formula, space group, system, theory, remark, result
Sr2CaPd4Sb3, P-4m2, -, r²SCAN, -, C_abs/V of a small sphere in water (400–700 nm) 20 μm²/μm³; C_abs/V of a small sphere in water (700–1350 nm) 8.5 μm²/μm³
amorphous As16Si7Se77, -, -, a learned potential, -, density ρ 3.968 g/cc; number density of atoms 31.959 atoms/nm³; mean coordination number (MCN) 2.305
BaSr2LaRh, P4/mmm, -, r²SCAN, -, C_abs/V of a small sphere in water (400–700 nm) 32 μm²/μm³; C_abs/V of a small sphere in water (700–1350 nm) 9.1 μm²/μm³
hexagonal V2AlC(0001) on a TiO2(101) [I4_1/amd] substrate, -, -, r2SCAN+rVV10, -, shortest distance across the interface 1.84 angstrom; dipole-induced potential shift at the interface -0.209 eV
Cs2NaNpCl6, I4/m, -, HSE06, -, calculated band gap 3.75 eV
CsZnBr3, C2/m, -, r2SCAN+rVV10, -, single-crystal elastic constant C46 1.3 GPa
SrCaTeSe, R3m, vacant Se site (Va_Se), r2SCAN+rVV10 with HSE06 band edges, further charges may be stable, emission bandwidth at 300 K for electron capture by a center of charge +2 0.36 eV
AgPbPuSe3, P2_1/m, -, r2SCAN+rVV10, -, volume per atom 26.5 A^3/atom